Calculated properties

In6WO12 (space group R-3)
functional: PBEsol
lowest zone-center optical phonon frequency (negative if imaginary): 87.77 cm-1
relative permittivity ε$_{r}$ (electronic contribution, averaged over directions): 5.461
directionally averaged long-wavelength refractive index: 2.337
birefringence n$_{∥}$ − n$_{⊥}$ relative to the optic axis: -0.072

tetragonal Hf$_{2}$CuAu (space group No. 99), (001)-oriented surface, Au termination above Hf
functional: r2SCAN
workfunction: 4.5 eV

orthorhombic Sc$_{2}$Pt$_{3}$Al$_{5}$ (space group No. 36)
functional: r2SCAN
DOS at the Fermi level: 0.42 per eV per atom

orthorhombic CaCdSb$_{2}$ (space group No. 62), neutral Cd monovacancy, Cd-rich growth conditions
functional: r²SCAN+rVV10
E$_{f}$: 0.4 eV

V$_{3}$Si/Si (111) interface, with Se segregated at the interface
functional: r²SCAN with HSE06 band edges
remark: this method failed its lab check
φ$_{Bn}$: 0.58 eV
φ$_{Bp}$: 0.54 eV

orthorhombic HfTi$_{5}$Fe$_{6}$ (space group No. 65)
functional: r2SCAN
400–700 nm absorption cross section per volume of a sphere in water in the small-particle limit: 6.7 μm²/μm³
700–1350 nm absorption cross section per volume of a sphere in water in the small-particle limit: 2.6 μm²/μm³

rhombohedral Ga$_{2}$Te$_{3}$ (space group No. 166)
functional: LDA
mean atomic volume: 25 Å³/atom

monolayer ZrSe3 on PdTe2
functional: r²SCAN+rVV10
work of adhesion W$_{adh}$ for rigid separation: 0.289 J/m²
monolayer–substrate separation: 3.46 Å
work function Φ of the contact: 4.80 eV
vacuum-level shift ΔE$_{vac}$ upon sheet adsorption: 0.143 eV

monoclinic LaSiP$_{3}$ (space group No. 14), C incorporated on the P sublattice, crystallographic site 4e, x/a = 0.16, y/b = 0.06, z/c = 0.46
functional: r²SCAN with HSE06 band edges
remark: further charges may be stable
charge-state transition level (0/−1) referenced to the VBM: 0.66 eV
charge-state transition level (0/−1) under the CBM: 0.61 eV

trigonal TaNbVO$_{6}$ (space group No. 163)
functional: r²SCAN+U
in-plane electron effective mass m*$_{ab}$: 2.4 m₀
electron mass parallel to the c-axis: 1.0 m₀

Cu2SiS3 (space group Cmc21)
functional: r2SCAN
average linear coefficient of thermal expansion (CTE) at 100 K: 5.8 ppm/°C
average linear coefficient of thermal expansion (CTE) at 200 K: 9.8 ppm/°C
average linear coefficient of thermal expansion (CTE) at room temperature: 11.3 ppm/°C
average linear coefficient of thermal expansion (CTE) at 400 K: 11.9 ppm/°C
average linear coefficient of thermal expansion (CTE) at 500 K: 12.2 ppm/°C
average linear coefficient of thermal expansion (CTE) at 700 K: 12.5 ppm/°C

orthorhombic K$_{2}$Zn$_{3}$SiP$_{4}$ (space group No. 72), (001)-oriented surface
functional: r2SCAN
remark: may be polar
surface energy: 0.9 J/m²

cubic Sr$_{2}$AuSb (space group No. 225)
functional: HSE06
theoretical band gap: 0.8 eV

TlBF4 (space group Pnma)
functional: HSE06
high-frequency dielectric constant: 2.24
n: 1.50
refractive index anisotropy (Δn): 0.004
reflectance R (hν < E$_{g}$): 0.040
high-frequency polarizability α$_{∞}$: 6.44 Å³ per formula unit

TiTa2W2Mo4 (space group C2/m)
functional: r2SCAN
Ti 3d contribution to N(E$_{F}$) in states per eV per Ti atom: 0.54
Ta 5d contribution to N(E$_{F}$) in states per eV per Ta atom: 0.35
W 5d contribution to N(E$_{F}$) in states per eV per W atom: 0.38
Mo 4d contribution to N(E$_{F}$) in states per eV per Mo atom: 0.39

tetragonal Zr$_{2}$NbIr (space group No. 123)
functional: r2SCAN
maximum ρλ over the transport axes: 7.75 ×10⁻¹⁶ Ω m²